DFT results

Compound; Symmetry; Method; Remark; Result
Cd2SeTe; P3m1; r2SCAN+rVV10; -; "cell volume 125.7 Å³; number of formula units Z 1; volume per atom 31.44 Å³"
monoclinic H₃Li₃N₂; Pm; PBEsol; -; "cell volume 63.91 Å³; number of atoms in the cell 8"
tetragonal Cd₂HfZn₃; P4/mmm; r2SCAN+SOC; -; cell volume (Z = 1) 105.7 Å³
demicheleite-(I) (BiIS); Pnma; RPBE; it relaxed far from the starting structure; "cell volume 598.6 Å³; number of formula units Z 4; volume per atom 49.88 Å³"
trigonal Be₃S₃SeZn; P3m1; PBEsol; -; cell volume (8 atoms) 128.7 Å³
tetragonal Bi₂NY₄; I4/mmm; r2SCAN+rVV10; -; cell volume (Z = 2) 352.8 Å³
Zr2RhGa3; Cm; r2SCAN; -; cell volume (12 atoms) 207.5 Å³
cubic Ga₂LiMg; F-43m; r2SCAN+rVV10; -; "cell volume (Z = 4) 275.4 Å³; volume per atom 17.21 Å³"
triclinic CoGeMoSe₆; P1; r2SCAN+rVV10; -; cell volume (36 atoms) 833.0 Å³
AcNiGe2; I41/amd; r2SCAN; -; "cell volume 661.8 Å³; number of formula units Z 8"
orthorhombic Se₄SnZr; Cmmm; PET-OMAD-S (machine-learned potential); -; "cell volume (12 atoms) 317.6 Å³; volume per atom 26.47 Å³"
cubic K₈Se₃Te; Pm-3m; PBEsol; -; "cell volume 463.7 Å³; number of formula units Z 1; volume per atom 38.64 Å³"